DFT results

Within r2SCAN+rVV10, triclinic Cs2Li2SiS4 (space group P-1, No. 2) is found to have a conventional cell volume of 466.6 Å³ and a number of atoms in the cell of 18.

Within TM, rhombohedral Hf2In2N (space group R-3m, No. 166) is found to have a conventional cell volume (hexagonal axes) of 274.0 Å³ and a number of formula units Z of 3.